First-principles data

| Crystal | Space group | System | Functional | Result |
|---|---|---|---|---|
| TiRu2Si | Fm-3m, No. 225 | (111) face, Ru termination above Si | r2SCAN meta-GGA | electron work function 4.24 eV |
| SrSn4Te5 | Immm | - | HSE06 + spin-orbit coupling | undoped thermopower at 300 K with ∇T along a 267 uV/K; undoped thermopower at 600 K with ∇T along a 161 uV/K; undoped thermopower at 900 K with ∇T along a 94 uV/K; undoped b-axis Seebeck coefficient at 300 K 57 uV/K; undoped b-axis Seebeck coefficient at 600 K -15 uV/K; undoped b-axis Seebeck coefficient at 900 K -26 uV/K |